DFT results

Crystal & Theory & Remark & Result \\
\hline
Fm$\bar{3}$m Pt(100)/P4$_{2}$/mnm V$_{8}$N(100) junction & r²SCAN+rVV10 & - & separation work 6.49 J/m²; minimum atom–atom distance between film and substrate 2.37 Å; ΔΦ (Pt relative to V$_{8}$N) 0.98 eV \\
F-43m CuCl(110) on P63mc ZnO(11-20) & r²SCAN+rVV10 & - & separation work 0.574 J/m²; minimum atom–atom distance between film and substrate 1.89 Å; interface dipole (ID) 0.238 eV \\
Pm$\bar{3}$m FeNi$_{3}$(111)/R$\bar{3}$c Al$_{2}$O$_{3}$(0001) junction & r²SCAN+rVV10 & this method failed a lab check: work of separation & separation work 1.54 J/m² \\
R$\bar{3}$m RbHoS$_{2}$(0001)/P4/nmm BiOI(001) junction & r²SCAN+rVV10 & - & separation work 0.33 J/m²; minimum atom–atom distance between film and substrate 3.65 Å \\
Pm$\bar{3}$m TlCl(110)/P$\bar{3}$m1 SrMg$_{2}$As$_{2}$(0001) junction & r²SCAN+rVV10 & - & separation work 0.70 J/m²; minimum atom–atom distance between film and substrate 2.46 Å; interface dipole (ID) -0.15 eV \\
Fm$\bar{3}$m LaS(100)/P4$_{2}$/mbc SeO$_{2}$(100) junction & r²SCAN+rVV10 & this method failed a lab check: work of separation & separation work 1.98 J/m² \\
P2$_{1}$/m Ir$_{4}$Si$_{5}$(100)/Fm$\bar{3}$m Ni(110) junction & r²SCAN+rVV10 & - & separation work 3.70 J/m²; minimum atom–atom distance between film and substrate 2.19 Å; ΔΦ (Ir$_{4}$Si$_{5}$ relative to Ni) 0.49 eV \\
Ti-terminated TiB$_{2}$(0001) covered by Ga(010) & r²SCAN+rVV10 & - & ideal work of separation (W$_{sep}$) 3.86 J/m²; wetting angle θ 0 degrees; film–substrate separation 2.10 Å \\